Computed values

1. Ti₂GaN (space group R3̄m, No. 166), 10 GPa: TM N(E) within ~0.2 eV of E_F 0.365 states/eV per atom, Fermi-surface average of v_F 3.795 10⁵ m/s
2. ZrV₂S₄Se₂ (space group P3̄m1, No. 164), -2.25% biaxial strain parallel to (0001): rVV10 wavenumber of the lowest-lying optical phonon at the Brillouin zone centre (negative if imaginary) 26.82 1/cm
3. Mn₂Fe₅Al (space group I4/mmm, No. 139), (100) face, t_film = 7.7 Å: HSE06 N(E) within ~0.2 eV of E_F 0.319 states/eV per atom, electron spin polarization in an energy window around E_F -20.05 %, maximum local spin moment 3.732 μ_B
4. NbSeSI₂ (space group P1̄, No. 2): rVV10 volume per atom 30.0 A^3/atom
5. Al₃P₂As (space group I4̄m2, No. 119): PET-OMat-S (machine-learned potential) wavenumber of the lowest-lying optical phonon at the Brillouin zone centre (negative if imaginary) 102.7 1/cm, mean κ_lat (T = 300 K) 43.40 W/(m K), phonon thermal conductivity perpendicular to the c-axis at 300 K 49.42 W/(m K), c-axis lattice thermal conductivity at 300 K 31.37 W/(m K), directionally averaged lattice thermal conductivity at 300 K without isotope scattering 43.40 W/(m K)
6. V₂Mo₅ (space group C2/m, No. 12): PBEsol K_0 259 GPa
7. Ti4CoCu3 (space group I4mm), +0.8% biaxial strain in the (001) plane: PBEsol volume per atom 13.6 A^3/atom
8. Ca₃Ni₃PdO₈ (space group R3̄m, No. 166): r2SCAN+U shifted to the HSE06 gap energy at which direct absorption first reaches 1 per micrometre 3.52 eV, calculated offset of the absorption onset above the band gap 0.62 eV, energy at which direct absorption first reaches 10 per micrometre 4.05 eV, α at 589 nm (direct transitions only) 0.00 per μm, ideal solar cell efficiency η (thickness L = 0.5 μm, direct absorption) 1.3 %